Calculated properties

1. EuLaH5 (I4_1md): DFT-r2SCAN spectral reflectance R(λ) at 450 nm 19 %, spectral reflectance R(λ) at 550 nm 16 %, spectral reflectance R(λ) at 633 nm 18 %, spectral reflectance R(λ) at 650 nm 18 %
2. Al2Pd8Ge (Immm): DFT-r2SCAN spectral reflectance R(λ) at 450 nm 56 %, spectral reflectance R(λ) at 550 nm 61 %, spectral reflectance R(λ) at 633 nm 63 %, spectral reflectance R(λ) at 650 nm 63 %
3. CuMgSi (C2/m): DFT-r2SCAN spectral reflectance R(λ) at 450 nm 54 %, spectral reflectance R(λ) at 550 nm 53 %, spectral reflectance R(λ) at 633 nm 52 %, spectral reflectance R(λ) at 650 nm 53 %
4. NbInSeS (P3m1): DFT-r2SCAN spectral reflectance R(λ) at 450 nm 41 %, spectral reflectance R(λ) at 550 nm 37 %, spectral reflectance R(λ) at 633 nm 41 %, spectral reflectance R(λ) at 650 nm 41 %
5. Co4Mg3Si4 (I-43m): DFT-r2SCAN spectral reflectance R(λ) at 450 nm 44 %, spectral reflectance R(λ) at 550 nm 45 %, spectral reflectance R(λ) at 633 nm 36 %, spectral reflectance R(λ) at 650 nm 35 %
6. Y2IrSi (P21/m): DFT-r2SCAN spectral reflectance R(λ) at 450 nm 39 %, spectral reflectance R(λ) at 550 nm 44 %, spectral reflectance R(λ) at 633 nm 52 %, spectral reflectance R(λ) at 650 nm 53 %
7. Ni3ZnGa3 (R-3m): DFT-r2SCAN spectral reflectance R(λ) at 450 nm 44 %, spectral reflectance R(λ) at 550 nm 43 %, spectral reflectance R(λ) at 633 nm 49 %, spectral reflectance R(λ) at 650 nm 52 %
8. ZnRhHf4 (P4/mmm): DFT-r2SCAN spectral reflectance R(λ) at 450 nm 54 %, spectral reflectance R(λ) at 550 nm 54 %, spectral reflectance R(λ) at 633 nm 50 %, spectral reflectance R(λ) at 650 nm 49 %
9. AgSr2Ge3 (Fmmm): DFT-r2SCAN spectral reflectance R(λ) at 450 nm 46 %, spectral reflectance R(λ) at 550 nm 44 %, spectral reflectance R(λ) at 633 nm 41 %, spectral reflectance R(λ) at 650 nm 40 %
10. Y2RhCu (P21/m): DFT-r2SCAN spectral reflectance R(λ) at 450 nm 52 %, spectral reflectance R(λ) at 550 nm 50 %, spectral reflectance R(λ) at 633 nm 52 %, spectral reflectance R(λ) at 650 nm 52 %
11. Bi2Pd4Ba3 (C2/m): r²SCAN+rVV10 spectral reflectance R(λ) at 450 nm 40 %, spectral reflectance R(λ) at 550 nm 43 %, spectral reflectance R(λ) at 633 nm 44 %, spectral reflectance R(λ) at 650 nm 44 %
12. RhSc3B7 (Cmcm): DFT-r2SCAN spectral reflectance R(λ) at 450 nm 43 %, spectral reflectance R(λ) at 550 nm 44 %, spectral reflectance R(λ) at 633 nm 45 %, spectral reflectance R(λ) at 650 nm 45 %